formula  symmetry  method  hydrogen adsorption energy E_ads at the HSE06-D4 level [eV]
NbAs(103)  I4_1md, #109  the study of adsorption in HSE06+D4 (starting from r²SCAN's structures)  -0.98